DFT (r2SCAN) gives Ti3Co2Au (P4/mmm) (remark: metallic, and in good metals electrons carry most of the heat) a bulk over shear modulus of 2.49, a longitudinal sound speed of 5.22 km/s, a transverse sound speed of 2.67 km/s, a mean sound speed of 2.99 km/s, a Debye temperature of 365 K and a minimum lattice thermal conductivity of 0.99 W/(m K).
DFT (r2SCAN) predicts that Mg₂GaPN₄ (Pmn2₁) has a vibrational free energy (50 K) of 91 meV/atom, a vibrational free energy (100 K) of 91 meV/atom, a vibrational free energy (200 K) of 86 meV/atom, a vibrational free energy (298 K) of 76 meV/atom, a vibrational free energy (600 K) of 14 meV/atom and a vibrational free energy (1000 K) of -121 meV/atom.
DFT (r2SCAN) gives Co₃GeN (Cmcm) a Curie Weiss temperature of -294 K.
r²SCAN shifted to the HSE06 gap gives LuP₅O₁₄ (C2/c) a refractive index at long wavelengths of 1.61, an electronic permittivity of 2.58, a refractive index at 589 nm of 1.62, a birefringence at long wavelengths of 0.028, a birefringence at 589 nm of 0.029 and a Abbe number of 81.
r²SCAN+rVV10 gives non-crystalline GeSeS (atomic ratio Ge:Se:S = 36:42:22) (remark: a learned potential made the glass) a density of 3.788 g/cm³, a Young's modulus of 17.895 GPa, a mean coordination of 2.713, a mean bond length of 2.337 Å and a formation energy of -0.228 eV/atom.
DFT-PBEsol gives BiGa₂AlN₄ (Ama2) (remark: doubtful: it relaxed to a cell whose proportions differ from the given one's by over 8%) an electron effective mass of 0.49 electron masses.
rev-vdW-DF2 predicts that Ta₃W (P4/mmm) (remark: doubtful: it includes the strain energy of another functional's geometry) has an energy of mixing from W and Ta in the Im-3m structure of -42.06 meV/atom.
r²SCAN+rVV10 gives SrSnGe₃ (R3̄m) a magnetic moment of 0.0 μB per atom.
r²SCAN shifted to the HSE06 gap + spin-orbit coupling predicts that YBiO₃ (R3c) has a refractive index at 589 nm (across c) of 2.32 and a refractive index at 589 nm (along c) of 2.27.
DFT (r2SCAN) gives HfRh₆Zn₅ (Cmmm) a unscreened plasma energy of free electrons of 4.76 eV, a least unscreened plasma energy over polarisations of 4.30 eV, a lowest plasmon of 13.95 eV, a sunlight absorbed by an opaque piece of 42 %, a daylight through a 10 nm film of 26 % and a width of hyperbolic range of 0.00 eV.
hybrid DFT (HSE06) predicts that CeVO₄ (C2/m) has a formation energy of -3.0 eV per atom.
DFT (r2SCAN) predicts that Ba₃ScTe₂O₉ (P3̄m1) has a states at the Fermi level of 0.12 per eV per atom.
DFT (r2SCAN) gives V₆Mn₅Ir (Immm) an elastic constant (C11) of 234 GPa, an elastic constant (C12) of 63.4 GPa, an elastic constant (C13) of 43.4 GPa, an elastic constant (C22) of 216 GPa, an elastic constant (C23) of 63.3 GPa and an elastic constant (C33) of 228 GPa.
DFT (r2SCAN) gives the (001) face of Sr₃In₂Ge (Cmcm) (In termination above Sr) a tensile surface stress averaged over directions of 0.0 N/m.
DFT (r2SCAN) gives Ba₅GaAl₅ (P6̄m2) (remark: metallic, and in good metals electrons carry most of the heat) a bulk over shear modulus of 1.66, a longitudinal sound speed of 3.51 km/s, a transverse sound speed of 2.03 km/s, a mean sound speed of 2.25 km/s, a Debye temperature of 210 K and a minimum lattice thermal conductivity of 0.41 W/(m K).
DFT (r2SCAN) predicts that CaUO₄ (R3̄m) (for T = 300 K) has a lattice thermal conductivity (a) of 11 W/(m K), a lattice thermal conductivity (b) of 11 W/(m K) and a lattice thermal conductivity (c) of 8.0 W/(m K).